Computed values

1. Mg4VPt5 (P4/mmm): DFT (r2SCAN) unit-cell volume (Z = 1) 152.9 Å³
2. Th3Ru (Cmcm): DFT (r2SCAN) cell volume V (16 atoms) 444.0 Å³
3. C2N2O3 (Pnma): HSE06+D3(BJ) conventional cell volume 414.1 Å³, number of formula units Z 4, volume per atom 14.79 Å³
4. rhombohedral NaNbO3 (R3c): vdW-DF-cx unit cell volume (hexagonal axes) 363.0 Å³, number of atoms in the cell 30
5. Y3Ni4Zn7 (C2/m): DFT (r2SCAN) conventional cell volume (Z = 2) 450.5 Å³
6. Ag3Cr2TiSe6 (C2/m): DFT (r2SCAN) unit cell volume 550.3 Å³, number of formula units Z 2
7. YCu4Zn2 (I4/mmm): DFT (PBEsol) volume of the conventional unit cell 198.3 Å³, number of atoms in the cell 14
8. rhombohedral Sb: r2SCAN+D4 conventional cell volume (hexagonal axes, 6 atoms) 184.8 Å³
9. WMo (Ama2): EAM (force field) unit cell volume 264.9 Å³, number of atoms in the cell 16
10. CaNi2Ge2 (I4/mmm): r2SCAN+rVV10 unit-cell volume (Z = 2) 161.6 Å³
11. Mg3Co5O8 (Pm): rigid-ion Morse (force field) (remark: not the ground state) cell volume V 192.2 Å³, number of formula units Z 1
12. Ge3WN4 (P-1): DFT (r2SCAN) volume of the unit cell (64 atoms) 921.0 Å³, volume per atom 14.39 Å³